Computed values

compound; space group; method; conventional cell volume (Z = 4) [Å³]
C6H18Si2S; C2/c; HSE06+D3; 1089